Au2PdY (Fmmm) by r2SCAN meta-GGA -> free-carrier plasma energy without interband screening 5.23 eV, smallest principal Drude plasma energy ħω_p 4.77 eV, energy of the lowest plasmon mode 10.33 eV, LSPR quality factor −ε′/ε″ (λ = 633 nm) 0.25, absorptance averaged over the solar spectrum in the opaque limit 44 %, visible light transmission (VLT) through a 10 nm film 34 %
RaMnH9 (P63/mmc) by r2SCAN meta-GGA -> calculated lowest direct bandgap 3.82 eV, bandgap calculated with spin–orbit coupling (SOC) 3.62 eV
AuF16H4Sb2 (P-1) by r²SCAN+rVV10 -> conduction-band effective mass 31.00 m_e
ordered Hf0.25Ti0.75N (Pm-3m) by r2SCAN meta-GGA -> root-mean-square displacement of Hf along one axis at 0 K 0.025 angstrom, root-mean-square displacement of Ti along one axis at 0 K 0.041 angstrom, root-mean-square displacement of N along one axis at 0 K 0.050 angstrom
KCO2H (Cmcm), (100) surface, 8.8 Å film by SCAN -> surface ionisation energy 7.13 eV
V2AlC(0001) contact to TlI(010) by r²SCAN+rVV10 with HSE06 band edges (remark: this method failed a lab check: a barrier's change between two metals on one substrate) -> n-SBH 0.953 eV, p-SBH 1.30 eV
In2TiFCl4 (P4/mmm) by SevenNet-l3i5 (machine-learned potential) -> E_f -1.57 eV per atom
interface between Ag3Zn and a-HfSiO4 by r²SCAN with HSE06 band edges (remark: a learned potential made the glass; doubtful) -> p-SBH 4.685 eV
Ga6IrY (P4/mmm) by r2SCAN meta-GGA -> spectral width of the indefinite-permittivity range 0.00 eV, mean interband ε″ (800–2500 nm) 38
Ba(O2)5 (P4/mcc) by r²SCAN+rVV10 (remark: In frozen waves, with the same functional and other k-points, the mode nearest to the one at 5 cm⁻¹ lies at 16, so that frequency is doubtful) -> pressure dependence ∂νi/∂P of the highest-frequency vibration -3.6 cm-1/GPa, mode gamma of the highest-energy phonon -0.08, lowest mode gamma of vibrations at 50 cm-1 or higher -0.08, bulk modulus B 33 GPa
Ga2Pt2Sn (P-3m1) by SG4 -> mean atomic volume 17.9 Å³/atom
CuO6Se2Tl2 (C2/m) by r²SCAN+U+rVV10 -> E_above_hull 39 meV per atom, density ρ 6.41 g/cm3, E_form (SOC) -0.852 eV per atom
corundum-type In2O3 (R-3c), -4.5% uniaxial strain along [1-100] by DSH -> calculated minimum direct band gap 3.512 eV; vs experiment: unstrained In2O3 (bixbyite, Ia-3): optical gap 3.71 eV
Fe3AlSi2 (P4/mmm), (100) surface, ending in 3 Fe over AlSi2 by r2SCAN meta-GGA -> vacuum work function 4.44 eV
Hf6CO (P-31c), Hf 4f core level, reference: hafnium, in space group 194 by r2SCAN meta-GGA -> binding energy EB (EF = 0) 14.13 eV, XPS chemical shift -0.07 eV, initial-state contribution to the core-level shift -0.22 eV, screening contribution to ΔEB 0.15 eV
Cu2LaO2Se2Y (P4mm), electrons as charge carriers by HSE06 + spin-orbit coupling -> maximum PF/τ at 600 K with a Seebeck coefficient of at least 100 μV/K in magnitude 7.9 ×10¹⁰ W/(m K² s)
SnAt2 (P63mc) by r²SCAN+rVV10 -> conduction-band effective mass 0.22 m_e
cubic strontium tin oxide by r2SCAN meta-GGA -> Fröhlich coupling constant α for electrons 1.91, electron polaron binding energy 98 meV, effective mass of the electron polaron 0.33 m_e, hole–LO-phonon Fröhlich coupling αh 5.03, hole-polaron binding energy Eb 272 meV, m_pol (holes) 7.9 m_e
Ba3Ge2O8Sr (P-3m1), electrons as charge carriers by r²SCAN + spin-orbit coupling -> S (900 K, doping 1e+18 cm⁻³) -522 μV/K, S (900 K, doping 1e+19 cm⁻³) -325 μV/K, S (900 K, doping 1e+20 cm⁻³) -147 μV/K
URh2Ge2 (I4/mmm), +0.8% uniaxial strain along [100] by DFT (PBEsol) -> magnetic moment 0.00 μ_B/atom
a-Si0.225C0.55N0.225:H (20 at.% H, mass density 2.474 g cm⁻³) by r²SCAN+rVV10 (remark: a learned potential made the glass) -> elastic modulus 214 GPa, average CN 3.39, mean nearest-neighbour bond distance 1.640 angstrom, energy of formation ΔEf -0.119 eV per atom, scalar pressure 2.5 GPa
ferrous niobate (FeNb2O6) (C2/m), (001)-oriented surface, thickness t = 11.9 Å by PET-OMat-S (machine-learned potential) -> γ_surf 0.76 J/m2
EuP2Ru2 (I4/mmm) by r²SCAN+U -> average on-site plus induced spin moment μs per Eu 6.99 Bohr magnetons
AuCuLaSi2 (I-4m2) by r2SCAN meta-GGA -> imaginary part of the dielectric constant due to interband transitions at 3 eV 15, imaginary part of the dielectric constant due to interband transitions at 5 eV 9.7
BiGe2S5Sb (R3m) by rVV10 -> E_f -0.38 eV per atom
Hf5Sb2Sn (I4/mcm) by r2SCAN meta-GGA -> ωp 2.24 eV, Fermi velocity vF (rms) 2.73 ×10⁵ m/s, resistivity–mean free path product (ρλ) 29.5 ×10⁻¹⁶ Ω m², lowest plasma frequency ωp 1.79 eV, ωp,max 2.94 eV, ρλ product along the best axis 19.9 ×10⁻¹⁶ Ω m²
a-Sn-Ga-Zn-O (cation ratio Sn:Ga:Zn = 38:33:29) by r2SCAN meta-GGA (remark: a learned potential made the glass) -> static dielectric constant 13.811
Ir2NiRh6 (P-1) by r2SCAN meta-GGA -> ρλ along the worst axis 9.58 ×10⁻¹⁶ Ω m², degree of transport spin polarisation -15 %
TiV3O9 (Cc) by r²SCAN+U and HSE06 -> longitudinal e_max 0.32 C m⁻², maximum longitudinal piezoelectric strain coefficient 5.2 pC/N, maximum shear piezoelectric coefficient d 10.5 pC/N, maximum g33 over all directions 21.7 mV m/N, largest squared electromechanical coupling coefficient for thickness vibration 0.7 %, maximum thickness-shear electromechanical coupling coefficient k² 1.2 %
AsSb3Te6 (P21/m) by r²SCAN+D4 with independent particles and HSE06's gap, at long wavelengths -> long-wavelength birefringence in the independent-particle approximation 1.038, static refractive index in the independent-particle approximation 4.96
CrF7Pb2 (P21/c) by r²SCAN+U shifted to the HSE06 gap -> direct absorption edge (α = 1 μm⁻¹) 5.27 eV, calculated onset energy in excess of the band gap Eg 0.19 eV, direct absorption edge (α = 10 μm⁻¹) 6.75 eV, direct optical absorption coefficient α at λ = 589 nm 0.00 per μm, ideal solar cell efficiency for a 0.5 μm thick absorber with direct absorption only 0.0 %
AlNi14P (P4/mmm) by r²SCAN + spin-orbit coupling -> magnetic polarization J (spin only) 0.53 T